Formula & Space group & Method & Result & measured \\
\hline
cubic perovskite RbNiF$_3$ & - & r2SCAN+U & energy above the convex hull 0.0 meV atom⁻¹; calculated density 4.92 g/cm3 & RbNiF3 (6H, P63/mmc): density = 4.742 g/cm³ (single crystal, X-ray density, X-ray diffraction) \\
PbAs2O4 & P21/c & r2SCAN meta-GGA & energy above the convex hull 0.0 meV atom⁻¹; cohesive energy 4.19 eV/atom; calculated density 5.73 g/cm3; formation enthalpy with spin-orbit coupling -1.297 eV/atom & PbAs2O4 (phase not stated): density = 5.85 g/cm³ (298 K) \\